Compound; Symmetry; System; Functional; Eg of the adopted band structure in HSE06 with spin-orbit interaction [eV]
GeSiSbP3; #62; temperature: 300, bands: hse06, carriers: holes, doping: 19; r²SCAN's bands fitted to HSE06's (with spin-orbit coupling); 1.90
BaMgCdAs2; #156; temperature: 300, bands: hse06, carriers: electrons, doping: 19; r²SCAN's bands fitted to HSE06's (with spin-orbit coupling); 1.17